Simulation summary

## topaz-OH (Al2SiO4(OH)2) in Pnma, orthorhombic
r²SCAN+D3 results
volume: 8.0 Å³ per atom

## Sc8Au6ZnIn in C2/m, monoclinic
PET-OMAD-S (machine-learned potential) results
shear modulus (Hill average): 37.49 GPa
Young's modulus (Hill average): 100.0 GPa
Poisson's ratio (Hill average): 0.334
longitudinal speed of sound in a polycrystal: 4.010 km/s
transverse speed of sound in a polycrystal: 2.002 km/s
elastic Debye temperature: 250.2 K

## MgMnAu2O6 in C2/c, monoclinic
r²SCAN+U results
net magnetic moment: 0.00 μB per atom

## geikielite (MgTiO3) in R-3
r²SCAN0 results
isotropic shear modulus: 103 GPa
isotropic Young's modulus: 262 GPa
isotropic Poisson's ratio: 0.273
elastic constant C11: 373 GPa
elastic constant C12: 157 GPa
elastic constant C13: 96.5 GPa

## Sn2Ge5Si in P3m1, trigonal
r2SCAN results
volume: 25.4 Å³ per atom

## Na2ZnSi2O6 in Fdd2
r2SCAN results
largest longitudinal e: 0.76 C/m²
largest longitudinal d: 8.4 pC/N
largest shear d: 18.9 pC/N
size of hydrostatic d: 5.2 pC/N
largest longitudinal g: 147 mV m/N
largest thickness coupling k2: 9.1 %

## Y2ZrN3 in P-3m1, trigonal, (10-12) surface
r2SCAN results
work function: 1.74 eV

## Ca2MnTa2O8 in C2/c, monoclinic
r²SCAN+U results
gap slope with pressure: -48.5 meV/GPa
theoretical gap slope with log volume: 5.47 eV
theoretical least direct gap slope with log volume: 5.54 eV
log moment slope with log volume: 0.12
hydrostatic bulk modulus: 113 GPa

## Sc5Cu4Zn in P4/mmm
r2SCAN results
colour CIELAB (L*): 68
colour CIELAB (a*): 5
colour CIELAB (b*): 5
colour CIELAB (C*): 7

## suredaite (PbSnS3), n-type conduction
r²SCAN + spin-orbit coupling results
remark: The undoped crystal's own electrons and holes change the coefficient by 10 μV/K or more up to 10¹⁸ per cm³ at 900 K, and the second set's often at heavier doping and lower temperature too. Those values hang on the gap, and on giving electrons and holes the same relaxation time. r2SCAN usually makes a gap too narrow. HSE06 gives these bands a gap of 1.56 eV
highest power factor over relaxation time (300 K): 19 ×10¹⁰ W/(m K² s)
highest power factor over relaxation time (600 K): 42 ×10¹⁰ W/(m K² s)
highest power factor over relaxation time (900 K): 55 ×10¹⁰ W/(m K² s)

## Ni4CuZn2 in Immm
r²SCAN + spin-orbit coupling results
spin magnetisation: 0.23 T

## MgCdZnO3 in C2/m, monoclinic, substitutional calcium impurity at the magnesium site, 1 in every 6 substituted
r²SCANh results
theoretical widest gap near the Fermi level: 2.120 eV
theoretical gap between filled and empty levels: 2.120 eV

## Fr4PoSe in P4/mmm, tetragonal
r²SCAN+rVV10 results
mean Bader basin volume (Fr): 47.9 Å³
mean Bader basin volume (Po): 68.3 Å³
mean Bader basin volume (Se): 52.1 Å³

## Ni2InAl in Fm-3m
r2SCAN results
formation energy: -0.32 eV per atom

## Pr2CoO4 in Cmce, orthorhombic
r²SCAN+U results
remark: 4f moments left out
largest atomic moment: 2.48 μB
magnetisation: 0.00 T
lead of parallel spins over the best other order: -79 meV per magnetic atom

## ScNi2RhB in P4/mmm, tetragonal
r2SCAN results
permittivity at 633 nm (ε1): 2.0
permittivity at 633 nm (ε2): 28

## Ca6Ge2O in Fm-3m
HSE06 results
theoretical least direct gap: 0.83 eV
theoretical band gap with spin-orbit coupling: 0.78 eV

## Ta5Pt in Cmmm, orthorhombic
r2SCAN results
bulk modulus: 224 GPa

## CsRbKAuPb3Sn in Pc, (10-1) surface
r²SCAN+rVV10 results
surface energy: 0.29 J/m²

## Pd5PtSn2 in Pbam
r2SCAN results
theoretical band gap: 0.00 eV

## YRu2Ga3 in Cmcm, orthorhombic
r2SCAN results
unscreened plasma energy of free electrons: 3.70 eV
least unscreened plasma energy over polarisations: 3.09 eV
lowest plasmon: 17.01 eV
plasmonic quality −ε1/ε2 at 633 nm: 0.37
sunlight absorbed by an opaque piece: 42 %
daylight through a 10 nm film: 34 %

## CaYCuTe2Se in Cmcm
r²SCAN+rVV10 results
bulk over shear modulus: 1.89
longitudinal sound speed: 3.98 km/s
transverse sound speed: 2.22 km/s
mean sound speed: 2.47 km/s
Debye temperature: 249 K
minimum lattice thermal conductivity: 0.54 W/(m K)

## rock-salt SnTe in Fm-3m, cubic, (210) surface
r²SCAN+rVV10 results
surface energy: 0.39 J/m²

## morinite (NaCa2Al2(PO4)2(OH)F4·2H2O)
r²SCAN shifted to the HSE06 gap results
onset of direct absorption at 1 per μm: 8.30 eV
theoretical onset above band gap: 0.70 eV
onset of direct absorption at 10 per μm: 9.16 eV
direct absorption at 589 nm: 0.00 per μm
efficiency of an ideal solar cell 0.5 μm thick by direct absorption: 0.0 %

## K2Pd(OH)6 in R-3, rhombohedral
r²SCAN shifted to the HSE06 gap results
refractive index at 589 nm (across c): 1.86
refractive index at 589 nm (along c): 1.91

## NiGaS2 in R3m
r2SCAN results
width of hyperbolic range: 0.38 eV
mean interband ε2 from 800 to 2500 nm: 11

## Ra3CaPb2O6 in P-3m1, trigonal
r2SCAN results
field gradient Vzz (Ca): -1.06 ×10²¹ V/m²
field gradient's asymmetry (Ca): 0.00
quadrupole coupling size (Ca): 1.05 MHz
highest NQR line (Ca): 0.225 MHz
field gradient Vzz (Pb): -44.0 ×10²¹ V/m²
field gradient's asymmetry (Pb): 0.00

## BaSr2As4 in Fdd2, orthorhombic
r²SCAN+rVV10 results
rms displacement along one axis at 0 K (Ba): 0.040 Å
rms displacement along one axis at 0 K (Sr): 0.045 Å
rms displacement along one axis at 0 K (As): 0.046 Å

## Mg2Ag12Ga7 in P-3, trigonal
r2SCAN results
volume: 17.1 Å³ per atom

## CsAg2AlF6 in R-3
r2SCAN results
electron density of states mass: 0.53 m_e
effective density of conduction states at 300 K: 9.6e+18 per cm³
distance to the next conduction band: 2.93 eV
hole mass: 37 m_e
hole density of states mass: 36 m_e
effective density of valence states at 300 K: 5.5e+21 per cm³

## KRhZnH6 in P312
r²SCAN shifted to the HSE06 gap results
refractive index at 589 nm (across c): 2.09
refractive index at 589 nm (along c): 1.84

## PtAuBi4 in P21/c, monoclinic
r²SCAN+rVV10 results
states at Fermi level with spin-orbit coupling: 0.45 per eV per atom